Simulation summary

Task: estimate the r²SCAN result for the strontium iridium tin arsenide SrIr<sub>2</sub>SnAs in P4/nmm.
Answer: magnetic moment per formula unit 0.00 μB